{"compound": "SrCaRu2O6", "space_group": "I-42m", "method": "SevenNet-l3i5 (machine-learned potential)", "unit-cell volume [Å³]": 243.6, "number of formula units Z": 2}
{"compound": "wurtzite gallium monophosphide", "space_group": "P63mc", "method": "HSE06", "volume of the unit cell [Å³]": 81.33, "number of atoms in the cell": 4}
{"compound": "CoNi2Si6", "space_group": "P-3m1", "method": "PBEsol", "cell volume (9 atoms) [Å³]": 114.5, "volume per atom [Å³]": 12.72}
{"compound": "Be4Si2O7(OH)2", "space_group": "Cmc21", "method": "optB86b-vdW", "unit cell volume (68 atoms) [Å³]": 605.9, "volume per atom [Å³]": 8.910}